First-principles data

BaPb₂Ti₂O₇ [R32]; r2SCAN meta-GGA; ab-plane hole mass 1.5 m₀; hole mass parallel to the c-axis 2.0 m₀
magnesium molybdate (MgMoO₄) [I4₁/amd]; r2SCAN meta-GGA (remark: has imaginary modes; without LO-TO splitting); highest Γ-point phonon frequency 964 cm^-1